Calculated properties

crystal; symmetry; case; functional; remark; result; lab value
SiN₀.₄₄₉ glass (2.514 g/cm3); -; -; r²SCAN+rVV10; a learned potential made the glass; "E 154.693 GPa; mean coordination number ⟨r⟩ 3.650; average nearest-neighbor bond length 2.065 angstrom; per-atom formation energy -0.387 eV/atom; pressure -3.058 GPa"; -
Ag₆InSb; #123; -; DFT-r2SCAN; -; "real part of the dielectric constant at a wavelength of 633 nm -12; imaginary part of the dielectric function at 633 nm 14"; -
HNa₂RbTe; #123; -; DFT-HSE06; -; "density 3.194 g/cm3; average nearest-neighbor distance ⟨d_NN⟩ 2.759 angstrom; lattice parameter along the a axis 5.050 angstrom; lattice parameter c 5.303 angstrom; ⟨d_NN⟩ (Na site, 2-fold coordination) 2.525 angstrom"; -
BaS₄Tl₂; #66; -; PET-OMat-S (machine-learned potential); -; frequency of the lowest Γ-point optical mode (negative values denote imaginary frequencies) 30.63 cm^-1; -
(10-14)-oriented LaO₁₂Sb₅ surface; #166; terminated by a half-occupied layer of Sb, with SbO beneath, from the bulk band edges; DFT-HSE06; -; E_vac − E_CBM 2.7 eV; -
Ba₃IrO₉Rh₂; #166; -; DFT-r2SCAN; -; density 7.59 g/cm3; -
Y2ScHfN4; P2/m; -; DFT-r2SCAN; -; "shear elastic modulus 155 GPa; E 371 GPa; negative ratio of transverse to axial strain 0.20; density 7.36 g/cm3; bulk modulus under hydrostatic loading 206 GPa; universal anisotropy index (5G_V/G_R + K_V/K_R − 6) 0.01"; -
NbRuS₄; #7; -; r²SCAN+rVV10; -; "density 5.27 g/cm3; energy relative to the most stable decomposition products 67 meV atom⁻¹; E_coh per atom 5.21 eV/atom; DOS(E_F) 0.17 per eV per atom"; -
O₄Ra₂Si; #62; -; DFT-HSE06; -; computed minimum direct band gap 5.82 eV; -
GeSe₂; #72; electrons as charge carriers; HSE06 with spin–orbit coupling; -; "largest ratio of power factor to scattering time at 300 K 2.8 ×10¹⁰ W/(m K² s); largest ratio of power factor to scattering time at 600 K 8.0 ×10¹⁰ W/(m K² s); largest ratio of power factor to scattering time at 900 K 21 ×10¹⁰ W/(m K² s)"; -
Rb3PbLa4Ta5O21; P21/m; -; DFT-r2SCAN; -; heat of formation -3.1 eV/atom; -
Ag4Cu3F10; Immm; -; r²SCAN+U; -; net magnetic moment μ 0.0 μB/atom; -
Mg₂Rh₂Zn; #127; -; DFT-r2SCAN; -; "R(450 nm) 48 %; R(550 nm) 55 %; R(633 nm) 58 %; R(650 nm) 59 %"; -
C₁₉H₁₄Cl₃N₂ORh; #2; -; r²SCAN+rVV10; -; "avg. Bader charge (N) -1.29 e; avg. Bader charge (H) 0.09 e; avg. Bader charge (Rh) 0.67 e; avg. Bader charge (C) 0.16 e; avg. Bader charge (O) -1.19 e; avg. Bader charge (Cl) -0.36 e"; -
BaCuO₆Te₂; #15; -; r²SCAN+U; -; mean Cu spin magnetic moment including the spin polarization it induces 1 Bohr magnetons; -
ClO₁₂P₃Pb₅; #176; -; revPBE+D3; -; ε(0) 47; static permittivity 47.5 (pyromorphite, at 75 cm wavelength (about 400 MHz))
Li3NbS4; I-43m; -; DFT-r2SCAN; -; heat of formation -1.4 eV/atom; -
Cd₂Cs₄GePb; #38; -; DFT-r2SCAN; -; computed bandgap 0.4 eV; -
Cu₂Ge₄NbV; #99; -; DFT-r2SCAN; -; "average Bader volume of Nb 14.4 Å^3; average Bader volume of V 10.9 Å^3; average Bader volume of Cu 12.1 Å^3; average Bader volume of Ge 16.7 Å^3"; -
PtSSc₄Se₂; #10; -; DFT-r2SCAN; -; "Im ε_inter at ħω = 3 eV 4.1; Im ε_inter at ħω = 5 eV 10"; -
Ir₃K₂O₉; #197; -; DFT-r2SCAN; -; "avg. Bader charge (K) 0.89 e; avg. Bader charge (Ir) 2.15 e; avg. Bader charge (O) -0.92 e"; -
ordered ReBr₀.₅Cl₃.₅; #13; -; r²SCAN+rVV10; -; heat of formation -0.8 eV/atom; -
AlGaSrZn₂; #107; -; DFT-r2SCAN; -; "intraband plasma frequency 6.03 eV; rms electron group velocity at E_F 9.40 ×10⁵ m/s; bulk resistivity × electron mean free path 13.0 ×10⁻¹⁶ Ω m²; lowest plasma frequency ω_p 5.77 eV; maximum plasma frequency 6.53 eV; resistivity–mean free path product along the best axis 11.9 ×10⁻¹⁶ Ω m²"; -
CeCl₅CsLi; #15; -; r²SCAN+U; -; "average Bader volume of Cs 39.6 Å^3; average Bader volume of Li 3.9 Å^3; average Bader volume of Ce 20.1 Å^3; average Bader volume of Cl 38.0 Å^3"; -